1. Ag4 Cu1 S2 (space group R-3m): r2SCAN meta-GGA calculated VBM–CBM gap 0.00 eV
2. C12H24Br2CaN6O7 (space group C2): r²SCAN+rVV10 and r²SCAN elastic tensor component C11 36.0 GPa, elastic tensor component C12 13.8 GPa, elastic tensor component C13 14.0 GPa, elastic tensor component C22 20.4 GPa, elastic tensor component C23 15.5 GPa, elastic tensor component C33 24.0 GPa
3. Fe1 Hf1 Rh1 Tl1 (space group F-43m): AM05 V/N 15.9 Å3/atom
4. Cu1 K3 S2 (space group R-3c), at 300 K: r²SCAN+rVV10 intragrain lattice thermal conductivity along a for a grain size of 100 nm 1.2 W/m-K, lattice contribution to the thermal conductivity along b within one grain of size 100 nm 1.2 W/m-K, phonon thermal conductivity in the c direction inside one 100 nm grain 1.6 W/m-K
5. Al1 Cl4 Sb2 Se2 (space group P-1): HSE06 hybrid DFT calculated minimum direct band gap 1.83 eV, calculated E_gap with SO coupling 1.61 eV, calculated lowest direct bandgap including spin-orbit interaction 1.70 eV
6. OF2 (oxygen difluoride) (space group Pnma), at 2 GPa: r2SCAN meta-GGA calculated VBM–CBM gap 3.05 eV
7. MgCdSe2 (space group P-4m2), Bi substituting for Se, 1 in 16: r²SCAN+rVV10 M_tot per cell 1 Bohr magnetons, largest local spin magnetic moment μ_spin 0.285 Bohr magnetons
8. Cd1 Mg2 Se5 Zn2 (space group R3m): r2SCAN meta-GGA lowest zone-centre optic mode frequency (negative when imaginary) 27.22 1/cm, mean phonon thermal conductivity κph at a temperature of 300 K 6.269 W/m-K, κph(300 K) perpendicular to the c axis 7.568 W/m-K, orientation-averaged phonon thermal conductivity at 300 K for isotopically pure material 6.536 W/m-K
9. Cl8 Sn3 Tl2 (space group C2/m): r²SCAN+rVV10 NN Sn–Cl separation 2.65 Å, NN Tl–Cl separation 3.12 Å
10. Ba2 Cd1 Zn1 (space group Fm-3m): SevenNet-0 (machine-learned potential) lowest zone-centre optic mode frequency (negative when imaginary) 48.67 1/cm
11. Ni2 Sn2 Y1 (space group I4/mmm): r2SCAN meta-GGA interband imaginary permittivity ε″ at 3 eV 12, interband imaginary permittivity ε″ at 5 eV 11
12. pyrite-type OsS2 (space group Pa-3), holes: HSE06 with spin–orbit coupling (S²σ/τ)_max at T = 300 K 17 ×10¹⁰ W/(m K² s), (S²σ/τ)_max at T = 600 K 34 ×10¹⁰ W/(m K² s), (S²σ/τ)_max at T = 900 K 44 ×10¹⁰ W/(m K² s)
13. WPd4 (space group I4/m): r2SCAN meta-GGA compression modulus 231 GPa
14. DyTiO3Cl (space group C2/m), holes: r²SCAN with spin–orbit coupling (S²σ/τ)_max at T = 300 K 22 ×10¹⁰ W/(m K² s), (S²σ/τ)_max at T = 600 K 29 ×10¹⁰ W/(m K² s), (S²σ/τ)_max at T = 900 K 30 ×10¹⁰ W/(m K² s)
15. NbO2 (niobium dioxide) (space group P-1): r2SCAN meta-GGA free-carrier plasma frequency 2.45 eV, √⟨v_F²⟩ 3.58 ×10⁵ m/s, interconnect figure of merit ρλ 30.6 ×10⁻¹⁶ Ω m², ħω_p,min 0.96 eV, ħω_p (max) 3.40 eV, resistivity × MFP along the best axis 17.2 ×10⁻¹⁶ Ω m²
16. Cl6 Eu1 K2 Li1 (space group Fm-3m): r²SCAN+rVV10 per-atom electron population of the occupied K(3p) states 6.0, band center ε_3p − E_VBM of occupied K states -11.97 eV, per-atom electron population of the occupied Eu(5d) states 1.9, per-atom electron population of the occupied Eu(4f) states 6.3, band center ε_4f − E_VBM of occupied Eu states -0.99 eV, per-atom electron population of the occupied Cl(3p) states 5.6
17. B2 Ba1 Co2 (space group I4/mmm), interstitial B diffusion, path: the easiest that leads in all three directions: r²SCAN on a learned potential's paths Em (3D) 0.96 eV
18. Rb5Br4F (space group I4): r²SCAN+rVV10 energy separation between the two highest valence bands 0.00 eV
19. SrLaInO4 (space group Pca21), In vacancy, in the growth that favours it most: r²SCAN with HSE06 band edges (remark: further charges may be stable) energy of defect formation with the Fermi level at the gap centre 1.80 eV
20. Mn2(SO4)3 (space group P21/c): HSE06 hybrid DFT calculated VBM–CBM gap 2.77 eV
21. Ga4 In2 P1 Sb5 (space group P3m1): HISS calculated VBM–CBM gap 0.50 eV
22. Ga5 Hf3 (space group Pmmm): SevenNet-l3i5 (machine-learned potential) lowest zone-centre optic mode frequency (negative when imaginary) 59.03 1/cm
23. La4Cr4O11 (space group Pm): the RPA on the spins' coupling (on r²SCAN+U's orbitals) E_AFM − EFM (RPA) -268 meV per magnetic atom
24. Ca1 F4 Zn1 (space group I4_1/a): DD-r²SCANH with spin-orbit coupling DD-r²SCANH Eg(min. direct) − Eg(fundamental) 0.00 eV